* Fm-3m CaS(100) on Fd-3m Co3O4(100): r2SCAN+rVV10 with HSE06 band edges valence-band offset (film minus the substrate) 0.32 eV, conduction-band offset (film minus the substrate) 0.52 eV
* Sr5BiNi2O10 (I4/mmm): r2SCAN+U occupation n_6s per Bi atom 1.7, occupied Bi 6s band center relative to the Fermi level -9.60 eV, occupation n_6p per Bi atom 1.5, occupied Bi 6p band center relative to the Fermi level -3.57 eV, occupation n_3d per Ni atom 8.0, occupied Ni 3d band center relative to the Fermi level -3.69 eV
* Y3Cu2Ga4 (C2/m): r2SCAN R(450 nm) 40 %, R(550 nm) 47 %, R(633 nm) 57 %, R(650 nm) 58 %
* Ca2Zr3O8 (C2/m), free holes: r2SCAN with spin–orbit coupling thermopower S with 1e+18 carriers/cm³ at room temperature 742 μV K⁻¹, thermopower S with 1e+19 carriers/cm³ at room temperature 544 μV K⁻¹, thermopower S with 1e+20 carriers/cm³ at room temperature 347 μV K⁻¹, thermopower S with 1e+21 carriers/cm³ at room temperature 158 μV K⁻¹
* hexagonal MnScO3: r2SCAN+U highest phonon frequency ω_max 763 cm-1, ⟨ωph⟩ 376 cm-1, equivalent Debye temperature for the first phonon frequency moment 721 K, largest phonon band gap 0 cm-1, ZPVE 69.9 meV per atom, cv at 298 K 0.634 J/g·K
* Mg11Pd4In9 (Cmmm): r2SCAN enthalpy of formation -0.35 eV/atom
* Fm-3m VN(100) on P-6m2 InSe(0001): r2SCAN+rVV10 (remark: this method failed a lab check: work of separation) ideal work of separation (W_sep) 0.43 J/m²
* Ti6GaN (10-11) surface (R-3), Ga-terminated, with Ti beneath and, on the other side, Ti-terminated, with Ti and Ti beneath: r2SCAN mean E_surf 2.15 J/m², average tensile surface stress (τ11 + τ22)/2 1.7 N/m
* SrAgSF (P4/nmm): r2SCAN single-crystal elastic constant C11 122 GPa, single-crystal elastic constant C12 37.7 GPa, single-crystal elastic constant C13 46.9 GPa, single-crystal elastic constant C33 83.2 GPa, single-crystal elastic constant C44 33.7 GPa, single-crystal elastic constant C66 29.8 GPa
* SrCuSn6 (P4/mmm): r2SCAN magnitude of CQ(Cu) 1.11 MHz, highest Cu NQR frequency 0.554 MHz
* Cs2VF4 (100) surface (I4/mmm), 10.6 Å film: r2SCAN (remark: not the ground state) CBM depth below vacuum 0.55 eV
* RhZn (Pm-3m): r2SCAN resistivity temperature coefficient α at room temperature 0.35 % per K, 77 K resistivity 0.82 μΩ-cm, lowest 8 nm nanowire resistivity among the three axes at room temperature 15 μΩ-cm, current-weighted electron mean free path at room temperature 17 nm, Drude relaxation time at room temperature 20 fs, electron thermal conductivity ke at room temperature (WF law) 160 W/mK
* CoZnAs (P4/nmm): r2SCAN net magnetization 0.00 μB per atom
* Ruddlesden–Popper Sr3V2O7 (I4/mmm): r2SCAN+U enthalpy of formation -2.98 eV/atom
* Mg2RuZn (Imm2): r2SCAN absorptive part of the interband relative permittivity at 0.5 eV 26, absorptive part of the interband relative permittivity at 0.75 eV 21, absorptive part of the interband relative permittivity at 1 eV 18, absorptive part of the interband relative permittivity at 1.25 eV 20, absorptive part of the interband relative permittivity at 1.5 eV 17, absorptive part of the interband relative permittivity at 2 eV 14
* Sc2ZrAlC (P4/mmm), P substituting for C, 1 in 6: PBEsol DOS within ~0.4 eV of EF 0.430 states/eV per atom
* ScNb2Si2 (P4/mbm): r2SCAN phonon-limited in-plane resistivity ρab at room temperature 58.15 μΩ-cm, e-ph resistivity at room temperature (I ∥ c) 7.773 μΩ-cm, e-ph coupling constant 0.171, electron mean free path at room temperature 10.94 nm
* K2In2S3Te (C2), +2% biaxial strain in the (010) plane: PET-OMat-S (machine-learned potential) strain energy 3.008 meV per atom, avg. in-plane stress (+ = tension) 0.686 GPa
* Y2Cu4GeSi3 (P-4m2): r2SCAN (ρλ)_max (worst transport axis) 16.5 ×10⁻¹⁶ Ω m²
* SrPdBi2 (P4/nmm): r2SCAN+rVV10 average Bader charge of Sr 1.37 e, average Bader charge of Pd -0.61 e, average Bader charge of Bi -0.38 e
* Li2PbUSe4 (P2/m): HSE06 calculated minimum vertical gap between the valence and conduction bands 1.77 eV
* Ba2Sn2S5 (C2/m): HSE06 calculated E_gap 0.27 eV
* Rb2ZrSi2O7 (P21/m): r2SCAN principal component of the electric field gradient at the zirconium site 3.42 ×10²¹ V/m², Zr quadrupolar asymmetry parameter ηQ 0.13, magnitude of CQ(Zr) 14.5 MHz, highest Zr NQR frequency 4.35 MHz
* double perovskite Ba2YSbO6 (Fm-3m): HSE06 volume 14.9 Å^3/atom
* Mg2Ag6Zn (P42/mnm): r2SCAN magnitude of CQ(Zn) 4.60 MHz, highest Zn NQR frequency 1.38 MHz
* Ca3WO6(010)/CuGaSe2(110): r2SCAN+rVV10 with HSE06 band edges valence-band offset (film minus the substrate) -3.02 eV, conduction-band offset (film minus the substrate) 0.234 eV
* Sr2AgBi (110) surface (Fm-3m), 14.0 Å film: r2SCAN mean distance to the closest neighbouring atom 3.406 Å, separation of the film's two opposite outermost atomic planes 11.39 Å, minimum nearest-neighbour distance 3.344 Å
* Mo12NiAl3 (Pmmm): r2SCAN R(450 nm) 59 %, R(550 nm) 60 %, R(633 nm) 60 %, R(650 nm) 60 %
* Ba2CaCuGa2F14 (C2/c): r2SCAN rms displacement of Cu along the a axis at 298 K 0.097 Å, rms displacement of Cu along the b axis at 298 K 0.089 Å, rms displacement of Cu along c at 298 K 0.082 Å, rms displacement of Ga along the a axis at 298 K 0.084 Å, rms displacement of Ga along the b axis at 298 K 0.080 Å, rms displacement of Ga along c at 298 K 0.083 Å
* NiPd3Sn2 (Ibam): r2SCAN electronic DOS at the Fermi energy 0.21 per eV per atom
* Zr2AlC (R-3m): r2SCAN average Bader volume per Zr atom 14.4 Å³, average Bader volume per Al atom 26.0 Å³, average Bader volume per C atom 14.4 Å³
* Hf3Mn8Ga (P3m1): r2SCAN average Bader volume per Hf atom 15.3 Å³, average Bader volume per Mn atom 15.0 Å³, average Bader volume per Ga atom 17.6 Å³